First-principles data

Mg8Ag2In in Imm2, Sn substituting for In, 1 in 4 | r2SCAN meta-GGA | substitution energy: -0.05 eV
Y2Pt9Sb in P4/mmm, Ti at the Y position (Ti_Y), substituted fraction x = 1/4 | TM (remark: doubtful: it includes the strain energy of another functional's geometry) | substitution energy: 0.51 eV
Sc3PdAg3O8 in C2/m, Hg substituting for Ag (site 2 of 2), 1 in 6 | DFT (PBEsol) | substitution energy: 0.28 eV
ZrRhNiIn in F-43m, Cd at the In position (Cd_In), substituted fraction x = 1/8 | DFT (PBEsol) | substitution energy: 0.53 eV
YCuAl in P31m, Pb at the Al position (Pb_Al), substituted fraction x = 1/9 | MACE-MPA-0 (machine-learned potential) | substitution energy: 0.50 eV
In2NP in P3m1, S at the P position (S_P) (site 1 of 2), substituted fraction x = 1/8 | r2SCAN meta-GGA | substitution energy: -1.04 eV
orthorhombic La2CoO4, S at the O position (S_O) (6-fold site), substituted fraction x = 1/16 | DFT (PBEsol) (remark: doubtful: two programs disagree under PBEsol) | substitution energy: 3.63 eV
CoAuSn2 in P-3m1, Ru substituting for Co, 1 in 9 | r2SCAN+rVV10 (remark: doubtful: it includes the strain energy of another functional's geometry) | substitution energy: -0.01 eV
Ta4WC2N3 in P3m1, Nb at the Ta position (Nb_Ta) (site 2 of 4), substituted fraction x = 1/16 | r2SCAN+SOC (remark: doubtful: it includes the strain energy of another functional's geometry) | substitution energy: 0.04 eV
ZrPdSi in Pnma, In substituting for Pd, 1 in 8 | r2SCAN meta-GGA | substitution energy: 2.41 eV
Au4Hf2ZrSn4 in Fmm2, Zn at the Sn position (Zn_Sn) (site 1 of 2), substituted fraction x = 1/12 | DFT (PBEsol) | substitution energy: 1.67 eV
Pd6Ge2Sb in P31m, Pb at the Sb position (Pb_Sb), substituted fraction x = 1/6 | PET-OMat-S (machine-learned potential) | substitution energy: 0.94 eV